Computed values

vdW-DF2 gives HfZr2TiSi4 (space group Pm) a unit cell volume of 142.9 Å³ and a number of atoms in the cell of 8.